Calculated properties

Compound, Space group, Theory, Result
O9 Te2 V2, P2₁/c, r²SCAN, E_above_hull 0.0 meV per atom; E_coh per atom 4.86 eV/atom; D_calc 4.76 g/cm3; ΔHf (incl. SOC) -1.816 eV/atom
As1 Na1 Te2, C2, r2SCAN+rVV10, E_above_hull 26 meV per atom; E_coh per atom 2.72 eV/atom; D_calc 4.88 g/cm3; ΔHf (incl. SOC) -0.420 eV/atom
C₄H₁₇N₂O₁₂P₃Zn₂, Pc, r2SCAN+rVV10, E_above_hull 43 meV per atom; E_coh per atom 4.35 eV/atom; D_calc 2.36 g/cm3
Nb2 O9 Sr3 V1, P3̄m1, r2SCAN+U, E_above_hull 0.0 meV per atom; D_calc 5.55 g/cm3
La1 O8 Sr3 Ti2, P1, r2SCAN+U, E_above_hull 1 meV per atom; D_calc 5.36 g/cm3
In3 Ru1, P4₂/mnm, r²SCAN, E_above_hull 0.0 meV per atom; E_coh per atom 3.62 eV/atom; D_calc 8.22 g/cm3
Ag3 Nb1 Se4, P4̄3m, r2SCAN+rVV10, E_above_hull 23 meV per atom; E_coh per atom 3.82 eV/atom; D_calc 5.29 g/cm3
Cs2 F1 H1, R3̄m, r2SCAN+rVV10, E_above_hull 7 meV per atom; E_coh per atom 2.80 eV/atom; D_calc 4.18 g/cm3
Cd1 F8 K3 Tl3, R3̄m, r²SCAN, E_above_hull 32 meV per atom; E_coh per atom 3.53 eV/atom; D_calc 5.29 g/cm3; ΔHf (incl. SOC) -2.366 eV/atom
Ba3 Cu2 O9 Pu1, C2/m, r²SCAN, E_above_hull 35 meV per atom; E_coh per atom 5.11 eV/atom; D_calc 7.43 g/cm3; ΔHf (incl. SOC) -2.303 eV/atom
C₁₁H₁₁N₃O₂, Cc, r2SCAN+rVV10, E_above_hull 219 meV per atom; E_coh per atom 5.00 eV/atom; D_calc 1.45 g/cm3
V9O22, P21, r2SCAN+U, E_above_hull 80 meV per atom; D_calc 3.58 g/cm3
Co3 O8 U2, Pnnm, r2SCAN+U, E_above_hull 19 meV per atom; D_calc 7.99 g/cm3
Au1 Cl6 Cs2 Mn1, I4/mmm, r2SCAN+U+rVV10, E_above_hull 50 meV per atom; D_calc 4.42 g/cm3; ΔHf (incl. SOC) -1.564 eV/atom
Mo1 O8 V2, Cmm2, r2SCAN+rVV10, E_above_hull 48 meV per atom; E_coh per atom 5.82 eV/atom; D_calc 3.82 g/cm3
F5 Li1 Tc1, C2/c, r²SCAN, E_above_hull 19 meV per atom; E_coh per atom 4.40 eV/atom; D_calc 3.48 g/cm3